* gallium(III) nitride (GaN) (P6_3/mmc, hexagonal): rVV10 conventional cell volume 63.97 Å³, number of atoms in the cell 4
* La2Ni4SnP3 (P-4m2): r2SCAN conventional cell volume 165.1 Å³, number of formula units Z 1, volume per atom 16.51 Å³
* MnNiPdO6 (P312): r2SCAN+rVV10 unit cell volume (9 atoms) 94.14 Å³, volume per atom 10.46 Å³
* face-centered cubic platinum: SOGGA unit cell volume 59.35 Å³, number of atoms in the cell 4, volume per atom 14.84 Å³
* KHf4Cu2Si4P2Se2F (I4/mmm, tetragonal): r2SCAN+rVV10 unit cell volume 566.1 Å³, number of formula units Z 2, volume per atom 17.69 Å³
* SbB3P2As2 (P3m1): r2SCAN+D3(BJ)-ATM+SOC conventional cell volume 124.9 Å³, number of formula units Z 1
* RbKCa2As2 (P4mm, tetragonal): PET-OMat-S (machine-learned potential) unit cell volume 209.8 Å³, number of formula units Z 1
* orthorhombic VIr: PET-OMATPES (a learned potential that was trained on r2SCAN), at its own relaxed structure and not DFT's conventional cell volume 109.1 Å³, number of atoms in the cell 8, volume per atom 13.64 Å³
* Co2Pt (C2/m): r2SCAN cell volume (Z = 8) 301.4 Å³, volume per atom 12.56 Å³
* Al2PAs (R-3m, rhombohedral): PET-OMat-S (machine-learned potential) cell volume V (hexagonal axes, 12 atoms) 209.4 Å³
* BaMg2Bi2 (P-3m1, trigonal): r2SCAN+rVV10 conventional cell volume (Z = 1) 169.7 Å³, volume per atom 33.94 Å³
* La2AuGe (Amm2, orthorhombic): optB88-vdW volume of the unit cell (Z = 2) 222.4 Å³